DFT results

compound  space group  method  remark  result
Sr5CaS6  C2/m, monoclinic  DFT-HSE06  -  electronic permittivity 4.23; refractive index 2.06; birefringence 0.001; reflectance below the gap 0.120; electronic polarisability 39.4 Å³ per formula unit
film of face-centered cubic Au(111) on β-BaO2H2(001)  -  r²SCAN+rVV10 with HSE06 band edges  this method failed a lab check: a barrier's change between two metals on one substrate  electron barrier 4.28 eV; hole barrier 2.20 eV